Simulation summary

tetragonal SnPt$_{5}$Ge in P4/mmm, No. 123 / r²SCAN / 5d-projected electron count per Pt site in the occupied bands 9.1 / mean energy of the filled platinum 5d states measured from the Fermi level -3.50 eV / 5s-projected electron count per Sn site in the occupied bands 1.4 / mean energy of the filled tin 5s states measured from the Fermi level -8.47 eV / 5p-projected electron count per Sn site in the occupied bands 2.5 / mean energy of the filled tin 5p states measured from the Fermi level -5.33 eV
monoclinic Ga$_{5}$Zn$_{4}$Ag$_{2}$ in C2/m, No. 12 / r²SCAN / 4d-projected electron count per Ag site in the occupied bands 9.8 / mean energy of the filled silver 4d states measured from the Fermi level -5.77 eV / 3d-projected electron count per Zn site in the occupied bands 10 / mean energy of the filled zinc 3d states measured from the Fermi level -7.89 eV / 4s-projected electron count per Ga site in the occupied bands 1.4 / mean energy of the filled gallium 4s states measured from the Fermi level -6.25 eV
Hg(NH2)Cl in Pmma / r²SCAN+rVV10 / 3p-projected electron count per Cl site in the occupied bands 5.7 / VBM-referenced center of mass of the occupied Cl 3p partial DOS -1.33 eV
monoclinic NiZr$_{4}$ in C2/m, No. 12 / r²SCAN / 4d-projected electron count per Zr site in the occupied bands 3.1 / mean energy of the filled zirconium 4d states measured from the Fermi level -1.61 eV / 3d-projected electron count per Ni site in the occupied bands 8.8 / mean energy of the filled nickel 3d states measured from the Fermi level -2.23 eV
monoclinic C$_{11}$H$_{12}$O$_{3}$ in P2$_{1}$, No. 4 / r²SCAN+rVV10 / 2p-projected electron count per C site in the occupied bands 2.7 / VBM-referenced center of mass of the occupied C 2p partial DOS -4.55 eV / 1s-projected electron count per H site in the occupied bands 0.7 / VBM-referenced center of mass of the occupied H 1s partial DOS -4.95 eV / 2p-projected electron count per O site in the occupied bands 4.5 / VBM-referenced center of mass of the occupied O 2p partial DOS -3.72 eV
monoclinic PaCr$_{2}$Li$_{3}$Te$_{6}$ in C2/m, No. 12 / r²SCAN+rVV10 / 3d-projected electron count per Cr site in the occupied bands 4.8 / mean energy of the filled chromium 3d states measured from the Fermi level -2.26 eV / 6d-projected electron count per Pa site in the occupied bands 2.7 / 5f-projected electron count per Pa site in the occupied bands 1.9 / mean energy of the filled protactinium 5f states measured from the Fermi level -1.23 eV / 5s-projected electron count per Te site in the occupied bands 1.7
HgSc2Se4 in Fd-3m / r²SCAN+rVV10 / 5d-projected electron count per Hg site in the occupied bands 9.9 / VBM-referenced center of mass of the occupied Hg 5d partial DOS -6.67 eV / 3d-projected electron count per Sc site in the occupied bands 1.6 / 4p-projected electron count per Se site in the occupied bands 4.8 / VBM-referenced center of mass of the occupied Se 4p partial DOS -2.27 eV
trigonal CsKAu2Te2 in P-3m1 / r²SCAN+rVV10 / 5p-projected electron count per Cs site in the occupied bands 6.0 / mean energy of the filled cesium 5p states measured from the Fermi level -9.50 eV / 3p-projected electron count per K site in the occupied bands 6.0 / mean energy of the filled potassium 3p states measured from the Fermi level -14.60 eV / 5d-projected electron count per Au site in the occupied bands 9.8 / mean energy of the filled gold 5d states measured from the Fermi level -4.37 eV
monoclinic ordered CaAuIn$_{0.5}$Al$_{1.5}$ in Cm, No. 8 / r²SCAN / 3p-projected electron count per Al site in the occupied bands 2.6 / mean energy of the filled aluminum 3p states measured from the Fermi level -2.96 eV
monoclinic FeMnBaF$_{7}$ in C2/c, No. 15 / r²SCAN+U / 2p-projected electron count per F site in the occupied bands 5.7 / VBM-referenced center of mass of the occupied F 2p partial DOS -4.36 eV
orthorhombic AuRbH in Cmmm, No. 65 / r²SCAN+rVV10 / 4p-projected electron count per Rb site in the occupied bands 6.0 / VBM-referenced center of mass of the occupied Rb 4p partial DOS -11.57 eV / 5d-projected electron count per Au site in the occupied bands 9.8 / VBM-referenced center of mass of the occupied Au 5d partial DOS -3.27 eV / 1s-projected electron count per H site in the occupied bands 1.4 / VBM-referenced center of mass of the occupied H 1s partial DOS -3.46 eV
tetragonal Ga$_{2}$Ni$_{9}$As in P4/mmm, No. 123 / r²SCAN / 3d-projected electron count per Ni site in the occupied bands 8.8 / mean energy of the filled nickel 3d states measured from the Fermi level -2.03 eV / 4s-projected electron count per Ga site in the occupied bands 1.3 / mean energy of the filled gallium 4s states measured from the Fermi level -7.48 eV / 4p-projected electron count per Ga site in the occupied bands 2.5 / mean energy of the filled gallium 4p states measured from the Fermi level -4.41 eV